| crystal | symmetry | lab value | theory | spin magnetic moment of Cr [μB] |
|---|---|---|---|---|
| rutile CrO2 | P42/mnm | - | BLYP | 1.77 |
| mercury thiochromite (HgCr2S4) | Fd-3m | ordered moment = 2.71 μB (for Cr, 4.2 K) | r2SCAN | 2.79 |